DFT results

r2SCAN meta-GGA predicts that Os$_{3}$Pu$_{2}$Si [R-3m, no. 166] has a 6d-projected electron count per Pu site in the occupied bands of 2.6, an occupied Pu 6d band centre relative to E$_{F}$ of -3.22 eV, a 5f-projected electron count per Pu site in the occupied bands of 5.2, an occupied Pu 5f band centre relative to E$_{F}$ of -1.46 eV, a 5d-projected electron count per Os site in the occupied bands of 6.9 and an occupied Os 5d band centre relative to E$_{F}$ of -2.85 eV.
r²SCAN+rVV10 shifted to the HSE06 gap predicts that C$_{2}$H$_{3}$ON$_{5}$ [P2$_{1}$/m, no. 11] has a threshold energy for direct absorption of 1 per micrometer of 5.25 eV, a calculated offset of the absorption onset above the band gap of 0.03 eV, a threshold energy for direct absorption of 10 per micrometer of 5.32 eV, an optical absorption coefficient for vertical transitions at a wavelength of 589 nm of 0.00 per μm and an ideal PCE at 0.5 μm absorber thickness (direct transitions only) of 0.0 %.
r²SCAN with spin–orbit coupling gives n-type conduction in ordered Ba0.5Sr0.5CuSeF [P4mm] a peak relaxation-time-normalized power factor at 300 K of 5.5 ×10¹⁰ W/(m K² s), a peak relaxation-time-normalized power factor at 600 K of 16 ×10¹⁰ W/(m K² s) and a peak relaxation-time-normalized power factor at 900 K of 27 ×10¹⁰ W/(m K² s).
r2SCAN meta-GGA gives AuNbZr$_{6}$ [I4/mmm, no. 139] a N(E$_{F}$) of 1.07 per eV per atom.
r²SCAN+rVV10 shifted to the HSE06 gap predicts that C$_{2}$H$_{8}$Hg$_{3}$NSb$_{3}$Se$_{8}$ [Aem2, no. 39] has a n (E ∥ a, λ = 589 nm) of 2.98, a refractive index n$_{b}$ at 589 nm of 2.88 and a real part of the refractive index for E ∥ c at 589 nm of 3.00.
r2SCAN meta-GGA gives Bi$_{4}$Ni$_{4}$Zr$_{3}$ [I-42m, no. 121] a mean vibrational wavenumber of the Zr sublattice of 171 cm⁻¹, a mean vibrational wavenumber of the Ni sublattice of 188 cm⁻¹ and a mean vibrational wavenumber of the Bi sublattice of 103 cm⁻¹.
HSE06 hybrid DFT predicts that post-titanite CaGe$_{2}$O$_{5}$ has a net magnetization of 0.00 μ_B/atom.
DD-RSH-CAM gives an arsenic monovacancy (VAs) in IrRhHf$_{2}$As$_{2}$ [Pm, no. 6] (on the 1b lattice site at 0.62, 0.5, 0.38) a trap level E$_{t}$ − E$_{v}$ (+1/0) of 0.47 eV and a trap depth E$_{c}$ − E$_{t}$ (+1/0) of 0.01 eV.